Computed values

At the HSE06 hybrid DFT level, electron carriers in trigonal ErH3 (P-3c1, No. 165) shows a highest power factor over relaxation time (300 K) of 2.6 ×10¹⁰ W/(m K² s), a highest power factor over relaxation time (600 K) of 7.3 ×10¹⁰ W/(m K² s) and a highest power factor over relaxation time (900 K) of 13 ×10¹⁰ W/(m K² s).